Zn4SSeTe2 in Cm, +3% uniaxial strain along [010] | hybrid DFT (HSE06) | lowest optical phonon at the zone centre (negative if imaginary): 52.01 cm⁻¹
CaCuLaPd in F-43m | DFT (PBEsol) | lowest optical phonon at the zone centre (negative if imaginary): 59.63 cm⁻¹ | electron-phonon coupling constant λ: 0.528 | electrons' mean free path at 300 K: 4.646 nm